## Sn2Ge5C (Cmm2), +1.6% biaxial strain in the (100) plane
PBEsol results
minimum optical phonon frequency ω_min at the Γ point (imaginary modes negative): 55.77 cm-1

## Pt6SnPb5 (R32)
PET-MAD-S 1.6 (machine-learned potential) results
minimum optical phonon frequency ω_min at the Γ point (imaginary modes negative): 56.57 cm-1

## orthorhombic Na2Pd3O4 (Immm, orthorhombic), uniaxial strain ∥ [001]: +2%, transverse dimensions constant
HSE06 results
minimum optical phonon frequency ω_min at the Γ point (imaginary modes negative): 71.51 cm-1

## orthorhombic TaNbMn (Imma, orthorhombic)
r2SCAN results
remark: doubtful
minimum optical phonon frequency ω_min at the Γ point (imaginary modes negative): 88.16 cm-1